Computed values

With DFT-HSE06, we obtain for BaCo(PO4)F (P212121) a theoretical least direct gap of 4.84 eV.